{"compound": "In₂GaBP₄", "space_group": "Pmm2", "method": "r2SCAN+D4", "formation energy from the elements [eV per atom]": -0.21}
{"compound": "LaAuInGa2", "space_group": "Imm2", "method": "BEEF-vdW", "density of states N(E) averaged over approximately EF ± 0.2 eV [states/eV per atom]": 0.337}